First-principles data

SrCaCuP2O8 (01-1) (P-1), outermost layer O, subsurface O and CuO2 by r2SCAN => filled surface states above valence top 0.17 eV, empty surface states below conduction bottom 0.66 eV, tensile surface stress averaged over directions 1.0 N/m